First-principles data

r2SCAN+rVV10 predicts that I1 Lu1 S1 [No. 166] has a magnetic moment per formula unit of 0.00 μB.
r2SCAN gives K2 Na2 O4 Si1 [No. 2] a total magnetic moment per formula unit of 0.00 μB.
PBE gives Sb2SiO5 [P-421m] a magnetic moment of 0.00 μB per formula unit.
r2SCAN predicts that Ba2AuTaO6 [I4/mmm] has a total magnetic moment of 0.00 μB/formula unit.